First-principles data

1. Sc4IrPt2 (R-3m): r2SCAN ΔE$_{hull}$ 0.0 meV/atom, E$_{coh}$ per atom 6.11 eV/atom, D(E$_F$) 0.37 per eV per atom, bare Sommerfeld coefficient 6.02 mJ/(mol K²), crystallographic density D$_x$ 9.42 g/cc, formation energy per atom including spin-orbit coupling -1.156 eV/atom
2. In$_3$SrZn (Cmcm): r2SCAN ΔE$_{hull}$ 0.0 meV/atom, E$_{coh}$ per atom 2.51 eV/atom, D(E$_F$) 0.27 per eV per atom, bare Sommerfeld coefficient 3.15 mJ/(mol K²), crystallographic density D$_x$ 6.36 g/cc
3. Ca$_2$GaZn (P4/mmm): r2SCAN ΔE$_{hull}$ 47 meV/atom, E$_{coh}$ per atom 2.48 eV/atom, D(E$_F$) 0.51 per eV per atom, bare Sommerfeld coefficient 4.84 mJ/(mol K²), crystallographic density D$_x$ 3.67 g/cc
4. Ag$_7$F$_{12}$Sr (Cm): r2SCAN ΔE$_{hull}$ 45 meV/atom, E$_{coh}$ per atom 3.28 eV/atom, D(E$_F$) 0.09 per eV per atom, bare Sommerfeld coefficient 4.4 mJ/(mol K²), crystallographic density D$_x$ 5.90 g/cc
5. Mn9S8 (Fm-3m): r2SCAN ΔE$_{hull}$ 136 meV/atom, E$_{coh}$ per atom 4.02 eV/atom, D(E$_F$) 0.42 per eV per atom, bare Sommerfeld coefficient 16.7 mJ/(mol K²), crystallographic density D$_x$ 3.79 g/cc
6. Ag$_3$La$_4$Pd (Pmm2): r2SCAN ΔE$_{hull}$ 15 meV/atom, E$_{coh}$ per atom 3.95 eV/atom, D(E$_F$) 0.88 per eV per atom, bare Sommerfeld coefficient 16.56 mJ/(mol K²), crystallographic density D$_x$ 7.30 g/cc
7. La$_4$Mg$_3$Sn (R$\bar{3}$m): r2SCAN ΔE$_{hull}$ 43 meV/atom, E$_{coh}$ per atom 3.34 eV/atom, D(E$_F$) 1.01 per eV per atom, bare Sommerfeld coefficient 19.12 mJ/(mol K²), crystallographic density D$_x$ 4.96 g/cc, formation energy per atom including spin-orbit coupling -0.326 eV/atom
8. Ni8RhIr2 (C2/m): r2SCAN ΔE$_{hull}$ 22 meV/atom, E$_{coh}$ per atom 5.16 eV/atom, D(E$_F$) 1.04 per eV per atom, bare Sommerfeld coefficient 27.0 mJ/(mol K²), crystallographic density D$_x$ 12.36 g/cc, formation energy per atom including spin-orbit coupling 0.008 eV/atom
9. PdAu8 (I4/mmm): r2SCAN ΔE$_{hull}$ 0.0 meV/atom, E$_{coh}$ per atom 3.54 eV/atom, D(E$_F$) 0.28 per eV per atom, bare Sommerfeld coefficient 5.85 mJ/(mol K²), crystallographic density D$_x$ 18.04 g/cc, formation energy per atom including spin-orbit coupling -0.048 eV/atom
10. CGa$_2$Zr$_6$ (P2$_1$/c): r2SCAN ΔE$_{hull}$ 98 meV/atom, E$_{coh}$ per atom 5.78 eV/atom, D(E$_F$) 0.79 per eV per atom, bare Sommerfeld coefficient 16.83 mJ/(mol K²), crystallographic density D$_x$ 6.50 g/cc
11. AuSc$_2$Si$_3$ (Fmmm): r2SCAN ΔE$_{hull}$ 39 meV/atom, E$_{coh}$ per atom 4.90 eV/atom, D(E$_F$) 0.33 per eV per atom, bare Sommerfeld coefficient 4.74 mJ/(mol K²), crystallographic density D$_x$ 5.81 g/cc, formation energy per atom including spin-orbit coupling -0.672 eV/atom
12. B$_3$FeW (Cmcm): r2SCAN ΔE$_{hull}$ 139 meV/atom, E$_{coh}$ per atom 6.43 eV/atom, D(E$_F$) 0.34 per eV per atom, bare Sommerfeld coefficient 3.95 mJ/(mol K²), crystallographic density D$_x$ 10.69 g/cc, formation energy per atom including spin-orbit coupling -0.172 eV/atom
13. AlMgPt (Pnma): r2SCAN ΔE$_{hull}$ 0.0 meV/atom, E$_{coh}$ per atom 4.58 eV/atom, D(E$_F$) 0.33 per eV per atom, bare Sommerfeld coefficient 2.31 mJ/(mol K²), crystallographic density D$_x$ 8.12 g/cc, formation energy per atom including spin-orbit coupling -0.900 eV/atom
14. Zr4GeC3 (P63/mmc): r2SCAN ΔE$_{hull}$ 0.0 meV/atom, E$_{coh}$ per atom 7.16 eV/atom, D(E$_F$) 0.24 per eV per atom, bare Sommerfeld coefficient 4.40 mJ/(mol K²), crystallographic density D$_x$ 6.62 g/cc
15. Ba2Rh4Si5 (Cmcm): r2SCAN ΔE$_{hull}$ 65 meV/atom, E$_{coh}$ per atom 5.28 eV/atom, D(E$_F$) 0.18 per eV per atom, bare Sommerfeld coefficient 4.7 mJ/(mol K²), crystallographic density D$_x$ 6.59 g/cc
16. Pd$_8$PtTe$_2$ (C2/m): r2SCAN ΔE$_{hull}$ 29 meV/atom, E$_{coh}$ per atom 4.10 eV/atom, D(E$_F$) 0.59 per eV per atom, bare Sommerfeld coefficient 15.3 mJ/(mol K²), crystallographic density D$_x$ 11.75 g/cc, formation energy per atom including spin-orbit coupling -0.179 eV/atom